Formula	Space group	Method	Unit cell volume [Å³]	Number of formula units Z	Volume per atom [Å³]
GaAl7Sb8	Pmm2	HSE06	469.2	1	29.32